{"formula": "GeS", "sg": "P21/m", "case": "N on S's site", "xc": "r²SCAN+rVV10 with HSE06 band edges", "remark": "The perfect crystal gains by a distortion that a defect or a carrier set off in another calculation, so it is probably unstable at 0 K, and these numbers are for the undistorted form", "E(-/0) - E_VBM [eV]": 0.01, "E_CBM - E(-/0) [eV]": 0.46}
{"formula": "orthorhombic YMnAl", "sg": "Imma", "xc": "r2SCAN", "average Y Bader charge [e]": 1.42, "average Mn Bader charge [e]": -0.72, "average Al Bader charge [e]": -0.70}
{"formula": "trigonal PrAl2Si2", "sg": "P-3m1", "xc": "r2SCAN", "a-axis resistivity at 300 K [μΩ-cm]": 13, "electrical resistivity along the c axis at 300 K [μΩ-cm]": 91}
{"formula": "orthorhombic SrIn2Te2Se2", "sg": "Cccm", "xc": "r²SCAN+rVV10", "energy offset between the first and second valence bands [eV]": 0.00}
{"formula": "ScSiTe3", "sg": "P-31m", "case": "Te vacancy, in the growth that favours it most", "xc": "r²SCAN+rVV10 with HSE06 band edges", "formation energy (EF = Eg/2) [eV]": 2.18}
{"formula": "tetragonal zinc monoxide", "sg": "I4/m", "case": "(110) surface plane, 11.6 Å thick film", "xc": "PBEsol", "VBM depth below vacuum [eV]": 5.9, "measured": "ZnO (P63mc): surface ionisation energy 7.82 eV (photothreshold)"}
{"formula": "Sr3Ge2B6O16", "sg": "P-1", "case": "Be on B's site, site 2i at 0.27 0.74 0.3", "xc": "r²SCAN with HSE06 band edges", "remark": "further charges may be stable", "number of unpaired electrons per defect of charge 0": 1, "number of unpaired electrons per defect of charge -1": 0.00}
{"formula": "tetragonal Sr2PtAgN", "sg": "P4/mmm", "xc": "PET-OMAD-S (machine-learned potential)", "min. optical phonon freq. at Γ (imag. as negative) [1/cm]": 47.23}
{"formula": "BaCuCrF7", "sg": "Cc", "xc": "r²SCAN+U", "11 component of the elastic stiffness tensor in Voigt notation [GPa]": 129, "12 component of the elastic stiffness tensor in Voigt notation [GPa]": 42.8, "13 component of the elastic stiffness tensor in Voigt notation [GPa]": 53.0, "22 component of the elastic stiffness tensor in Voigt notation [GPa]": 108, "23 component of the elastic stiffness tensor in Voigt notation [GPa]": 60.4, "33 component of the elastic stiffness tensor in Voigt notation [GPa]": 81.0}
{"formula": "triclinic bis(thiourea) cadmium thiocyanate", "sg": "P-1", "case": "hole carriers", "xc": "HSE06 + spin-orbit coupling", "remark": "The holes are so heavy that they may hop rather than move in bands, which the calculation assumes", "maximum PF/τ at 900 K [×10¹⁰ W/(m K² s)]": 16}
{"formula": "LaGa0.5Sc0.5O3–YScO3 heterointerface on a (001) YScO3 substrate", "xc": "a dielectric-dependent hybrid + spin-orbit coupling", "ΔEv (LaGa0.5Sc0.5O3 relative to YScO3) [eV]": 0.025, "calculated bandgap of LaGa0.5Sc0.5O3 [eV]": 6.630, "calculated bandgap of YScO3 [eV]": 6.718}
{"formula": "Sr2Ir2Al7Cd", "sg": "P2/m", "xc": "PBEsol", "remark": "without LO-TO splitting", "maximum zone-center phonon frequency (no LO-TO splitting) [1/cm]": 467}
{"formula": "hexagonal Sc5Ga3", "sg": "P63/mcm", "xc": "LAK", "average volume per atom [Å^3/atom]": 22}
{"formula": "Ca2ReO4", "sg": "Pbca", "xc": "HSE06", "maximum local magnetic moment [μB]": 1.37, "saturation magnetisation μ_0M_s [T]": 0.00, "energy gain of the FM state over the most stable alternative spin configuration [meV per magnetic atom]": -192}
{"formula": "monoclinic Sr3ScZr2As6", "sg": "C2/m", "xc": "r²SCAN+rVV10", "DOS at the Fermi level [per eV per atom]": 0.23}
{"formula": "orthorhombic SrCaPdCu", "sg": "Amm2", "xc": "r2SCAN", "400–700 nm absorption cross section per volume of a sphere in water in the small-particle limit [μm²/μm³]": 30, "700–1350 nm absorption cross section per volume of a sphere in water in the small-particle limit [μm²/μm³]": 7.8}